When SiMe(CF3)(NMe2)2, 100 °C is calculated with B3LYP-D3(BJ) energies with OrbMol vibrations in transition-state theory, the log10 of the selectivity toward oxide is 11.4. When GeMe(tBu)(NMe2)2, 120 °C is calculated with B3LYP-D3(BJ) energies with OrbMol vibrations in transition-state theory, the log10 of the selectivity toward oxide is 11.8.